Computed values

Compound; Symmetry; System; Theory; Remark; Result
Li5PS4Cl2; Amm2; bismuth dopant on a sulfur site (Bi(S)) (4-fold site), 25% Bi doping; DFT (r2SCAN); doubtful; total spin magnetic moment of the cell 1 Bohr magnetons
cubic CsCdCl3; Pm-3m; neutral Cd vacancy, 40-atom cell; DFT (LDA); doubtful; total spin magnetic moment of the cell 0.010 Bohr magnetons
Ru2IrCo2; R3m; gold dopant on a cobalt site (Au(Co)) (next to 6 Co and 6 Ru), 25% Au doping; DFT (PBEsol); doubtful; total spin magnetic moment of the cell 3.449 Bohr magnetons
NaScP2S6; Fdd2; bismuth dopant on a sulfur site (Bi(S)) (site 2 of 3), 1 out of 24; DFT (r2SCAN); -; "total spin magnetic moment of the cell 1 Bohr magnetons; largest on-site spin moment 0.293 Bohr magnetons"